α-BaZn2As2 [No. 62] (calculated at 300 K) was studied in r²SCAN, where its phonon frequency at which cumulative κ_lat reaches 50% of the total equals 39 1/cm and its phonon frequency at which cumulative κ_lat reaches 90% of the total equals 112 1/cm.
LiMnVO4 [No. 63] was studied in r2SCAN+U, where its Bader partial charge averaged over Li sites equals 0.90 e, its Bader partial charge averaged over Mn sites equals 1.62 e, its Bader partial charge averaged over V sites equals 2.26 e and its Bader partial charge averaged over O sites equals -1.19 e.
V2Ni2Au [No. 127] was studied in OFR2, where its mean density of states in a window of roughly ±0.2 eV centred on EF equals 0.884 states/eV per atom.
Within r²SCAN, Sr2MgAl3 [R-3m] is found to have a Sr 4d PDOS at EF (states/eV/Sr atom) of 0.55 and an Al 3p PDOS at EF (states/eV/Al atom) of 0.51.
Within r²SCAN, BaGe [No. 63] is found to have a real permittivity ε′ at 633 nm of 10 and an optical dielectric constant (imaginary part, 633 nm) of 12.
Within r2SCAN+rVV10, Rb3ScPu2S6 [No. 12] is found to have an electron band mass of 37.00 m₀.
Ag5Zn2Ga2 [P-1] was studied in r²SCAN, where its elastic constant C44 equals 23.6 GPa, its elastic constant C55 equals 18.2 GPa, its elastic constant C66 equals 14.0 GPa, its elastic constant C14 equals -7.0 GPa, its elastic constant C15 equals 5.0 GPa and its elastic constant C16 equals 13.5 GPa.
Cs2Hg(NO3)2 [No. 12] was studied in r²SCAN, where its energy spacing of the two uppermost valence bands equals 0.22 eV.
ScCuAlSn [No. 47] was studied in GGA-PBEsol, where its E_form equals -0.40 eV/atom.
Within r2SCAN+rVV10, a Fm-3m LaS(100)/F-43m BP(110) stack is found to have a shortest nearest-neighbour distance across the interface of 2.76 Å and an interface dipole of -3.38 eV.
YZrO3 [C2] was studied in r²SCAN, where its Y 4d electron count per atom (filled states) equals 1.3, its occupied Y 4d band center relative to the valence band maximum equals -5.43 eV, its Zr 4d electron count per atom (filled states) equals 2.0, its occupied Zr 4d band center relative to the valence band maximum equals -4.99 eV, its O 2p electron count per atom (filled states) equals 4.9 and its occupied O 2p band center relative to the valence band maximum equals -5.47 eV.
β-NbH was studied in r²SCAN, where its TCR at 300 K equals 0.38 % per K, its volume resistivity at 77 K equals 1.2 micro-ohm cm, its 8 nm wire resistivity at 300 K along the best of three axes equals 21 micro-ohm cm, its current-weighted MFP at 300 K equals 14 nm, its Drude relaxation time at 300 K equals 16 fs and its electron thermal conductivity ke at 300 K (WF law) equals 79 W/m-K.
Holes in YTa3O9 [P21/m] was studied in r2SCAN + SOC, where its S at carrier concentration 1e+18 cm⁻³ and T = 900 K equals 843 uV/K, its S at carrier concentration 1e+19 cm⁻³ and T = 900 K equals 645 uV/K, its S at carrier concentration 1e+20 cm⁻³ and T = 900 K equals 446 uV/K and its S at carrier concentration 1e+21 cm⁻³ and T = 900 K equals 248 uV/K.
Within r²SCAN, Ca5Cu2In [I4/mcm] is found to have an elastic shear modulus of 16.0 GPa, an E of 41.4 GPa, a lateral contraction ratio ν of 0.29, a volumetric mass density of 3.20 g/cm³, a K of 33.0 GPa and a universal elastic anisotropy (AU) of 0.56.
Within HSE06 + SOC, hole-type charge carriers in Sc3OsC4 [No. 12] is found to have a S at carrier concentration 1e+18 cm⁻³ and T = 600 K of 24 uV/K, a S at carrier concentration 1e+19 cm⁻³ and T = 600 K of 24 uV/K, a S at carrier concentration 1e+20 cm⁻³ and T = 600 K of 25 uV/K and a S at carrier concentration 1e+21 cm⁻³ and T = 600 K of 26 uV/K.
a Fm-3m YH2(110)/I41/amd HfSiO4(101) stack was studied in r2SCAN+rVV10, where its shortest nearest-neighbour distance across the interface equals 1.94 Å and its interface dipole equals -0.55 eV.
The 193Ir Mössbauer spectrum of Ni5Ir3 [Cmmm] was studied in r²SCAN, where its mean isomer shift δ with respect to metallic iridium equals 0.77 mm/s.
Within HISS, Co3Au3Sn2 [No. 115] is found to have a net magnetic moment μ of 0.63 Bohr magnetons per atom.
Al2SbP [No. 122] was studied in HSEsol, where its theoretical direct band gap equals 1.71 eV, its theoretical SOC-corrected band gap equals 1.61 eV, its volumetric mass density equals 3.56 g/cm³ and its ΔE vs. competing phases equals 34 meV per atom.
MoRuGe [F-43m] was studied in r2SCAN+rVV10, where its elastic shear modulus equals 76 GPa and its E equals 203 GPa.
Mg2CrTiN4 [No. 12] was studied in r²SCAN, where its volume equals 9.5 A^3/atom.
a Fm-3m Pt(111)/P4/nmm LaOF(101) stack was studied in r2SCAN+rVV10 (remark: this method failed a lab check: work of separation), where its interface separation energy equals 1.22 J m⁻².
Within r²SCAN, Mo3Mn3C [No. 227] is found to have a maximum on-site magnetic moment of 3.10 μ_B, a net magnetization of 0.37 T and an abs(P(EF)) of 14 %.
Ag vacancy in K3Ag3As2 [R-3m] was studied in r2SCAN+rVV10 with HSE06 band edges, where its unpaired-electron count n_unp at a net charge of +1 equals 0.00, its unpaired-electron count n_unp at a net charge of 0 equals 1 and its unpaired-electron count n_unp at a net charge of -1 equals 0.00.